Calculated properties

As2 Cs5 Mn6 Sb4 (I4/mmm, #139) by GGA-PBE → volume of the conventional unit cell (Z = 2) 1267 Å³
Mg4 P1 S4 Sc1 (P4/nmm, #129) by HSE06 → volume of the conventional unit cell 356.6 Å³, number of formula units Z 2
Nb2WMo3 (Cmm2) by PET-OMat-S (machine-learned potential) → unit-cell volume 199.5 Å³, number of atoms in the cell 12, volume per atom 16.63 Å³
Al2 O6 Sr1 Ti1 (I-42m, #121) by SevenNet-l3i5 (machine-learned potential) → unit cell volume (20 atoms) 203.4 Å³, volume per atom 10.17 Å³
Lu1 O6 Ru1 Sr2 (P4/mmm, #123) by SevenNet-l3i5 (machine-learned potential) (remark: not the ground state) → cell volume 139.5 Å³, number of atoms in the cell 10
SnSiGe2 (P3m1) by GGA-PBE → volume of the unit cell 310.2 Å³, number of formula units Z 3, volume per atom 25.85 Å³
B3 Os1 (P-6m2, #187) by r²SCAN → volume of the unit cell 33.28 Å³, number of formula units Z 1
ordered Cd₀.₂₅Hg₀.₇₅Se₀.₂₅Te₀.₇₅ (Amm2, #38) by PBEsol+D3(BJ) → cell volume 507.9 Å³, number of atoms in the cell 16, volume per atom 31.75 Å³
V2AgO6 (P-1) by SevenNet-0 (machine-learned potential) → unit cell volume 132.4 Å³, number of formula units Z 1, volume per atom 14.71 Å³
Y₂Te₃ (diyttrium tritelluride) (P2₁/m, #11) by GGA-PBE → cell volume V 742.2 Å³, number of atoms in the cell 20, volume per atom 37.11 Å³
L10 AgPd by PW91 → unit cell volume 32.86 Å³, number of atoms in the cell 2, volume per atom 16.43 Å³
Ge6 Hf1 Pd6 (P6/mmm, #191) by GGA-PBEsol → cell volume V 207.2 Å³, number of formula units Z 1
HfSc3Co2 (Fmm2) by SevenNet-0 (machine-learned potential) → conventional cell volume (24 atoms) 443.6 Å³
Al4 C5 Hf1 Zr1 (R3m, #160) by SevenNet-l3i5 (machine-learned potential) → conventional cell volume (hexagonal axes, 33 atoms) 398.2 Å³
Ir2 La1 (Fd-3m, #227) by revPBE+D3 → unit cell volume 444.0 Å³, number of atoms in the cell 24, volume per atom 18.50 Å³
Al1 Sc1 (P4/mmm, #123) by r²SCAN → volume of the unit cell (Z = 1) 38.72 Å³